Formula & Space group & Functional & Result \\
\hline
Fe₂LiF₆ & P4₂nm & r2SCAN+U & EFG Vzz (Li) -0.067 ×10²¹ V/m²; asymmetry parameter of the electric field gradient at Li 0.28; magnitude of the Li quadrupole coupling constant 0.064 MHz; highest ν_NQR(Li) 0.033 MHz \\
BaTaS3 & P63/mmc & r²SCAN & EFG Vzz (Ba) 1.75 ×10²¹ V/m²; asymmetry parameter of the electric field gradient at Ba 0.00; magnitude of the Ba quadrupole coupling constant 9.98 MHz; highest ν_NQR(Ba) 4.99 MHz; EFG Vzz (Ta) -30.9 ×10²¹ V/m²; asymmetry parameter of the electric field gradient at Ta 0.00 \\
Sn₄AgPd₁₅ & P4/mmm & r²SCAN & EFG Vzz (Ag) 0.61 ×10²¹ V/m²; asymmetry parameter of the electric field gradient at Ag 0.00 \\
Zr2CoPdCu & P21/m & r²SCAN & EFG Vzz (Co) 4.63 ×10²¹ V/m²; asymmetry parameter of the electric field gradient at Co 0.16; magnitude of the Co quadrupole coupling constant 47.1 MHz; highest ν_NQR(Co) 10.1 MHz; EFG Vzz (Pd) -8.77 ×10²¹ V/m²; asymmetry parameter of the electric field gradient at Pd 0.33 \\
Ga₆CrAm₂ & Fm3̄m & r²SCAN & EFG Vzz (Am) 0.00 ×10²¹ V/m²; EFG Vzz (Cr) 0.00 ×10²¹ V/m²; EFG Vzz (Ga) -0.72 ×10²¹ V/m²; asymmetry parameter of the electric field gradient at Ga 0.00; magnitude of the Ga quadrupole coupling constant 2.98 MHz; highest ν_NQR(Ga) 1.49 MHz \\
NbTaSn₂S₄ & P6̄m2 & r²SCAN & EFG Vzz (Sn) 15.0 ×10²¹ V/m²; asymmetry parameter of the electric field gradient at Sn 0.00; EFG Vzz (Ta) -9.80 ×10²¹ V/m²; asymmetry parameter of the electric field gradient at Ta 0.00; magnitude of the Ta quadrupole coupling constant 751 MHz; highest ν_NQR(Ta) 161 MHz \\
CuNaRb₄O₂Se & P4/mmm & r2SCAN+rVV10 & EFG Vzz (O) 6.49 ×10²¹ V/m²; asymmetry parameter of the electric field gradient at O 0.00; magnitude of the O quadrupole coupling constant 4.02 MHz; highest ν_NQR(O) 1.21 MHz; EFG Vzz (Se) -2.34 ×10²¹ V/m²; asymmetry parameter of the electric field gradient at Se 0.00 \\
SnHg₂Rb₂I₄ & I4/mmm & r2SCAN+rVV10 & EFG Vzz (Rb) 1.24 ×10²¹ V/m²; asymmetry parameter of the electric field gradient at Rb 0.00; magnitude of the Rb quadrupole coupling constant 4.01 MHz; highest ν_NQR(Rb) 2.01 MHz; EFG Vzz (Sn) -13.9 ×10²¹ V/m²; asymmetry parameter of the electric field gradient at Sn 0.00 \\
MnCoLaSrO₆ & Cm & r2SCAN+U & EFG Vzz (Mn) 2.04 ×10²¹ V/m²; asymmetry parameter of the electric field gradient at Mn 0.06; magnitude of the Mn quadrupole coupling constant 16.3 MHz; highest ν_NQR(Mn) 4.89 MHz \\
Th(SO4)(TeO3) & P21/c & r2SCAN+rVV10 & EFG Vzz (Th) 27.7 ×10²¹ V/m²; asymmetry parameter of the electric field gradient at Th 0.83; magnitude of the Th quadrupole coupling constant 2080 MHz; highest ν_NQR(Th) 566 MHz; EFG Vzz (Te) -51.6 ×10²¹ V/m²; asymmetry parameter of the electric field gradient at Te 0.24 \\
La₂PSe & R3̄m & r2SCAN+rVV10 & EFG Vzz (La) 0.19 ×10²¹ V/m²; asymmetry parameter of the electric field gradient at La 0.00; magnitude of the La quadrupole coupling constant 0.969 MHz; highest ν_NQR(La) 0.208 MHz; EFG Vzz (P) 0.45 ×10²¹ V/m²; asymmetry parameter of the electric field gradient at P 0.00 \\
Au₆PdHf₂ & C2/m & r²SCAN & EFG Vzz (Pd) -9.22 ×10²¹ V/m²; asymmetry parameter of the electric field gradient at Pd 0.30 \\
AcNd₂Tl₃Te₆ & C2/m & r2SCAN+rVV10 & EFG Vzz (Ac) 3.40 ×10²¹ V/m²; asymmetry parameter of the electric field gradient at Ac 0.47 \\
C₁₂H₁₀CuIN₄ & P1̄ & r2SCAN+rVV10 & EFG Vzz (Cu) 14.2 ×10²¹ V/m²; asymmetry parameter of the electric field gradient at Cu 0.51; magnitude of the Cu quadrupole coupling constant 75.4 MHz; highest ν_NQR(Cu) 39.3 MHz; EFG Vzz (I) 16.1 ×10²¹ V/m²; asymmetry parameter of the electric field gradient at I 0.24 \\
Ga₄AuIr₃Y₂ & P4̄m2 & r²SCAN & EFG Vzz (Y) 5.98 ×10²¹ V/m²; asymmetry parameter of the electric field gradient at Y 0.16 \\
OsLa₆SrI₁₂ & R3̄ & r2SCAN+rVV10 & EFG Vzz (Sr) -0.41 ×10²¹ V/m²; asymmetry parameter of the electric field gradient at Sr 0.00; magnitude of the Sr quadrupole coupling constant 3.02 MHz; highest ν_NQR(Sr) 0.503 MHz; EFG Vzz (La) -3.99 ×10²¹ V/m²; asymmetry parameter of the electric field gradient at La 0.56 \\